Computed values

- thallium chloroplatinate [#225]: r2SCAN+rVV10 vib. free energy (50 K) 26 meV per atom, vib. free energy (100 K) 18 meV per atom, vib. free energy (200 K) -9 meV per atom, vib. free energy (298 K) -47 meV per atom, vib. free energy (600 K) -207 meV per atom, vib. free energy (1000 K) -479 meV per atom
- Sr3As4 [Fdd2], Ge on As's site, site 16b at 0.09 0.5 0.0: HSE06 hybrid DFT charge-state transition level (0/+1) referenced to the VBM 0.15 eV, charge-state transition level (0/+1) under the CBM 1.00 eV, charge-state transition level (-1/0) referenced to the VBM 0.59 eV, charge-state transition level (-1/0) under the CBM 0.55 eV
- OsFeTe4 [#10]: r2SCAN meta-GGA electron effective mass 1.40 m0
- GaAlTi4O2 [#187], superlattice, 1/1 stacking: HSE06 hybrid DFT calculated bandgap 0.00 eV
- GaB3N3As [R3m]: DFT-LDA (remark: doubtful: it includes the strain energy of another functional's geometry) formation energy -0.48 eV per atom
- barium tritelluride [#113], (210) surface: r2SCAN+rVV10 E_surf 0.48 J/m²
- MoPt2-type Pt2W, under an applied pressure of 4 GPa: r2SCAN meta-GGA density of states N(E) averaged over approximately EF ± 0.2 eV 0.527 states/eV per atom, avg. Fermi velocity vF 5.920 10⁵ m/s
- TeS [#1]: r2SCAN+rVV10 and r2SCAN (remark: signs depend on the cell's orientation) piezoelectric matrix element d21 (strain-charge form) -10.6 pC/N, piezoelectric matrix element d22 (strain-charge form) 33.0 pC/N, piezoelectric matrix element d23 (strain-charge form) -2.9 pC/N, piezoelectric matrix element d24 (strain-charge form) 3.2 pC/N, piezoelectric matrix element d25 (strain-charge form) -27.8 pC/N, piezoelectric matrix element d26 (strain-charge form) 68.2 pC/N
- bismuth pentafluoride [#87], F vacancy (V_{F}), 8h position, fractional coordinates 0.1, 0.3, 0, at the chemical potentials of the compound's decomposition products: r2SCAN+rVV10 with HSE06 band edges midgap formation energy 0.71 eV
- Li2Pb2NpO6 [P-3]: r2SCAN+rVV10 main component Vzz of the EFG tensor at O 5.11 ×10²¹ V/m², O quadrupolar asymmetry parameter ηQ 0.22, size of the O NMR quadrupolar coupling CQ 3.16 MHz, highest pure quadrupole resonance frequency of oxygen 0.940 MHz
- tetragonal tungsten(VI) oxide [#129], shear strain of +2.25% between the [001] and [100] directions: N12-SX calculated direct gap Eg,dir 1.998 eV, total energy per atom referenced to zero strain 1.438 meV per atom, shear stress 1.473 GPa; vs lab value: unstrained WO3 (P21/c): smallest direct gap = 3.5 eV (direct optical gap, photoelectrochemical)
- Nb2TiTaC4 [P3m1]: HSEsol+SOC calculated bandgap 0.00 eV
- chalcopyrite ZnSnAs2 [I-42d], at 300 K: r2SCAN+rVV10 κL 18 W/m-K, κ_lat without phonon-isotope scattering 18 W/m-K, phonon thermal conductivity κph in grains of size 100 nm 6.6 W/m-K, lattice thermal diffusivity 11 mm²/s, isochoric volumetric heat capacity 1.57 MJ/(m³ K), heat-capacity-weighted anharmonic phonon linewidth as a percentage of frequency 1.1; vs lab value: thermal conductivity = 7.4 W/(m K) (298 K)
- C8H6ClNO4 [P-1]: r2SCAN+rVV10 closest C–H contact distance 1.08 Å, closest C–O contact distance 1.22 Å, closest O–N contact distance 1.22 Å, shortest C–C bond length 1.38 Å, closest C–Cl contact distance 1.72 Å
- SnMgBa2S5 [#36], temperature: 300 K: r2SCAN+rVV10 median group velocity of heat-carrying phonons along the direction of lowest thermal conductivity 1.9 km s⁻¹, median relaxation time of heat-carrying phonons along the lowest-κ direction 13 ps
- FeRuHfGe [#216]: vdW-DF2 atomic volume 15.5 Å^3/atom